{"formula": "USiS", "sg": "P4/nmm", "xc": "r2SCAN", "remark": "doubtful", "unit-cell volume (6 atoms) [Å³]": 121.1, "volume per atom [Å³]": 20.18}
{"formula": "Ga4Si2As2TeSe3", "sg": "P3m1", "xc": "vdW-DF3-opt2", "cell volume V [Å³]": 299.5, "number of formula units Z": 1}
{"formula": "Li3MnPt4Sn4", "sg": "P-43m", "xc": "SevenNet-l3i5 (machine-learned potential)", "remark": "not the ground state", "unit cell volume [Å³]": 239.7, "number of formula units Z": 1}
{"formula": "CuGaP", "sg": "P3m1, #156", "xc": "r²SCAN+rVV10", "volume of the conventional unit cell (Z = 25) [Å³]": 1295}